DFT results

| compound | symmetry | functional | average distance from Hf to its 8 nearest neighbors [Å] |
|---|---|---|---|
| Sc$_3$Hf$_2$ZrRu$_3$Ir$_3$ | Imm2 | r2SCAN | 2.792 |